First-principles data

sigma-Ta2Al was studied in G0W0 from r²SCAN, where its τe at 2 eV (G₀W₀) equals 7.7 fs, its single-shot GW inelastic MFP of excited electrons at 2 eV equals 3.3 nm, its single-shot GW inelastic MFP of excited electrons at 5 eV equals 0.4 nm, its G0W0 hole lifetime at 2 eV equals 5.0 fs and its hole IMFP at 2 eV (G0W0) equals 0.8 nm. Within G0W0 from r²SCAN, ZrPd2 [I4/mmm, no. 139] is found to have a τe at 2 eV (G₀W₀) of 8.8 fs, a single-shot GW inelastic MFP of excited electrons at 2 eV of 2.9 nm, a single-shot GW inelastic MFP of excited electrons at 5 eV of 0.9 nm, a G0W0 hole lifetime at 2 eV of 7.0 fs and a hole IMFP at 2 eV (G0W0) of 1.8 nm.